DFT results

- HoZnPO (R3̄m, no. 166): r²SCAN shifted to the HSE06 gap refractive index in the long-wavelength limit 2.76, high-frequency dielectric constant 7.64, refractive index at 589 nm 2.99, birefringence Δn at long wavelengths 0.035, optical birefringence at 589 nm 0.025, direct absorption onset at α = 1 μm⁻¹ 2.75 eV
- NaLi₂PuBr₆ (R3, no. 146): r²SCAN+rVV10 shifted to the HSE06 gap refractive index in the long-wavelength limit 1.75, high-frequency dielectric constant 3.07, refractive index at 589 nm 1.78, birefringence Δn at long wavelengths 0.012, optical birefringence at 589 nm 0.013, constringence 42
- Ti₂Si₂O₇ (C2/m, no. 12): r²SCAN+U shifted to the HSE06 gap refractive index in the long-wavelength limit 1.83, high-frequency dielectric constant 3.33, refractive index at 589 nm 1.86, birefringence Δn at long wavelengths 0.061, optical birefringence at 589 nm 0.064, constringence 35
- CsGdZnS₃ (Cmcm, no. 63): r²SCAN+rVV10 shifted to the HSE06 gap refractive index in the long-wavelength limit 2.18, high-frequency dielectric constant 4.74, refractive index at 589 nm 2.27, birefringence Δn at long wavelengths 0.103, optical birefringence at 589 nm 0.125, constringence 17
- K3Sc3ZrSe8 (R-3m): r²SCAN+rVV10 shifted to the HSE06 gap refractive index in the long-wavelength limit 2.50, high-frequency dielectric constant 6.25, refractive index at 589 nm 2.87, birefringence Δn at long wavelengths 0.274, optical birefringence at 589 nm 0.553, direct absorption onset at α = 1 μm⁻¹ 2.05 eV
- NaLi₂PS₄ (I4̄2m, no. 121): r²SCAN shifted to the HSE06 gap refractive index in the long-wavelength limit 2.05, high-frequency dielectric constant 4.22, refractive index at 589 nm 2.12, birefringence Δn at long wavelengths 0.031, optical birefringence at 589 nm 0.034, constringence 23
- Na2PbBr4 (Cmmm): r²SCAN+rVV10 shifted to the HSE06 gap refractive index in the long-wavelength limit 1.94, high-frequency dielectric constant 3.77, refractive index at 589 nm 2.01, birefringence Δn at long wavelengths 0.017, optical birefringence at 589 nm 0.019, constringence 19
- Sr₅CaTe₆ (C2/m, no. 12): r²SCAN+rVV10 shifted to the HSE06 gap refractive index in the long-wavelength limit 2.34, high-frequency dielectric constant 5.49, refractive index at 589 nm 2.51, birefringence Δn at long wavelengths 0.000, optical birefringence at 589 nm 0.000, direct absorption onset at α = 1 μm⁻¹ 3.23 eV
- Ag₂TiGeO₅ (Cmc2₁, no. 36): r²SCAN shifted to the HSE06 gap refractive index in the long-wavelength limit 2.18, high-frequency dielectric constant 4.74, refractive index at 589 nm 2.27, birefringence Δn at long wavelengths 0.041, optical birefringence at 589 nm 0.044, direct absorption onset at α = 1 μm⁻¹ 2.90 eV
- BiTa₂O₆F (Imma, no. 74): r²SCAN shifted to the HSE06 gap + SOC refractive index in the long-wavelength limit 2.18, high-frequency dielectric constant 4.77, refractive index at 589 nm 2.27, birefringence Δn at long wavelengths 0.058, optical birefringence at 589 nm 0.070, constringence 19
- La₆CrGe₂Se₁₄ (P1, no. 1): r²SCAN+rVV10 shifted to the HSE06 gap refractive index in the long-wavelength limit 2.68, high-frequency dielectric constant 7.19, refractive index at 589 nm 2.77, birefringence Δn at long wavelengths 0.041, optical birefringence at 589 nm 0.198, direct absorption onset at α = 1 μm⁻¹ 1.63 eV
- MnHfO₃ (R3̄, no. 148): r²SCAN+U shifted to the HSE06 gap refractive index in the long-wavelength limit 2.01, high-frequency dielectric constant 4.05, refractive index at 589 nm 2.05, birefringence Δn at long wavelengths 0.069, optical birefringence at 589 nm 0.073, constringence 37
- LaAuOSe (P2₁, no. 4): r²SCAN+rVV10 shifted to the HSE06 gap refractive index in the long-wavelength limit 2.70, high-frequency dielectric constant 7.28, refractive index at 589 nm 3.10, birefringence Δn at long wavelengths 0.153, optical birefringence at 589 nm 0.349, direct absorption onset at α = 1 μm⁻¹ 2.23 eV
- CsIOF4 (Pnma): r²SCAN shifted to the HSE06 gap refractive index in the long-wavelength limit 1.58, high-frequency dielectric constant 2.50, refractive index at 589 nm 1.60, birefringence Δn at long wavelengths 0.031, optical birefringence at 589 nm 0.033, constringence 45
- C₁₉H₁₂BrN₃O₂ (P1̄, no. 2): r²SCAN+rVV10 shifted to the HSE06 gap refractive index in the long-wavelength limit 1.91, high-frequency dielectric constant 3.63, refractive index at 589 nm 2.03, birefringence Δn at long wavelengths 0.438, optical birefringence at 589 nm 0.573, direct absorption onset at α = 1 μm⁻¹ 2.62 eV
- YBiCl6 (C2): r²SCAN+rVV10 shifted to the HSE06 gap refractive index in the long-wavelength limit 1.90, high-frequency dielectric constant 3.63, refractive index at 589 nm 1.96, birefringence Δn at long wavelengths 0.062, optical birefringence at 589 nm 0.070, constringence 23
- BiIn₂Te₄ (P4/nnc, no. 126): r²SCAN+rVV10 shifted to the HSE06 gap refractive index in the long-wavelength limit 3.27, high-frequency dielectric constant 10.7, refractive index at 589 nm 4.16, birefringence Δn at long wavelengths 0.165, optical birefringence at 589 nm 0.413, direct absorption onset at α = 1 μm⁻¹ 1.79 eV
- BaGaAlS₄ (P4/nbm, no. 125): r²SCAN+rVV10 shifted to the HSE06 gap refractive index in the long-wavelength limit 2.12, high-frequency dielectric constant 4.50, refractive index at 589 nm 2.19, birefringence Δn at long wavelengths 0.078, optical birefringence at 589 nm 0.088, constringence 23
- Y6IrO12 (R-3): r²SCAN shifted to the HSE06 gap refractive index in the long-wavelength limit 2.19, high-frequency dielectric constant 4.78, refractive index at 589 nm 2.42, birefringence Δn at long wavelengths 0.041, optical birefringence at 589 nm 0.033, direct absorption onset at α = 1 μm⁻¹ 2.32 eV
- CaLa2Cu2O6 (I4/mmm): r²SCAN shifted to the HSE06 gap refractive index in the long-wavelength limit 2.29, high-frequency dielectric constant 5.27, refractive index at 589 nm 2.44, birefringence Δn at long wavelengths 0.344, optical birefringence at 589 nm 0.489, constringence 9.7
- CF₄ (C2/c, no. 15): r²SCAN+rVV10 shifted to the HSE06 gap refractive index in the long-wavelength limit 1.34, high-frequency dielectric constant 1.79, refractive index at 589 nm 1.34, birefringence Δn at long wavelengths 0.001, optical birefringence at 589 nm 0.001, constringence 170
- ZnSb₂F₁₂ (P1̄, no. 2): r²SCAN+rVV10 shifted to the HSE06 gap refractive index in the long-wavelength limit 1.49, high-frequency dielectric constant 2.23, refractive index at 589 nm 1.50, birefringence Δn at long wavelengths 0.005, optical birefringence at 589 nm 0.005, constringence 75
- RbPdScCl₆ (P312, no. 149): r²SCAN+rVV10 shifted to the HSE06 gap refractive index in the long-wavelength limit 1.78, high-frequency dielectric constant 3.16, refractive index at 589 nm 1.83, birefringence Δn at long wavelengths 0.043, optical birefringence at 589 nm 0.056, constringence 19
- Fr₂NaMnH₆ (P3̄m1, no. 164): r²SCAN shifted to the HSE06 gap refractive index in the long-wavelength limit 1.73, high-frequency dielectric constant 2.99, refractive index at 589 nm 1.78, birefringence Δn at long wavelengths 0.020, optical birefringence at 589 nm 0.030, direct absorption onset at α = 1 μm⁻¹ 2.56 eV